DFT results

According to r²SCAN, BaNi3Cu2 intermetallic [P6/mmm] has a B_0 of 104 GPa. According to r²SCAN, TiTa2Ir3 intermetallic [Cmmm] has a B_0 of 279 GPa. According to SevenNet-l3i5 (machine-learned potential), CuAlF4 (copper aluminum fluoride) [P-43m] (remark: doubtful: the cell is unstable against strain in DFT) has a B_0 of 56 GPa. According to r²SCAN, HoFe2B2 (holmium iron boride) [I4/mmm] has a B_0 of 148 GPa. According to r²SCAN, Al2FeO4 spinel has a B_0 of 208 GPa. In experiments on Al2FeO4 (Fd-3m), the bulk modulus is 210.3 GPa (spinel, 298 K, adiabatic, ultrasonic pulse). At the GGA-PBEsol level, CaPdRuGe2 (calcium palladium ruthenium germanide) [I-4m2] shows a B_0 of 113 GPa. At the r²SCAN+rVV10 level, Ba4SeSI2 [P2/m] shows a B_0 of 34 GPa. At the r²SCAN level, TiTcO4 [Pnc2] shows a B_0 of 232 GPa. According to B3LYP, cubic MnKF3 has a B_0 of 64 GPa. In experiments on it, the bulk modulus is 64.89 GPa (perovskite, single crystal, 298 K, adiabatic, ultrasonic pulse). At the r²SCAN level, RhPtZnIn intermetallic [Pmmm] shows a B_0 of 180 GPa. At the r²SCAN level, YF3 (yttrium fluoride) [P63/m] shows a B_0 of 76 GPa. According to PET-OMat-S (machine-learned potential), Zr3VP4 (zirconium vanadium phosphide) [P3m1] has a B_0 of 138 GPa.